Ag$_{3}$Cl$_{7}$Cr (space group Cm, No. 8)
functional: HSE06
theoretical band gap in one spin channel: 3.82 eV